Computed values

KNpCl<sub>5</sub> [#15] was studied in r2SCAN+rVV10, where its volume per atom equals 31.0 A^3/atom.
L12 CrPd<sub>3</sub> was studied in PET-OMat-S (machine-learned potential), where its volume per atom equals 14.8 A^3/atom.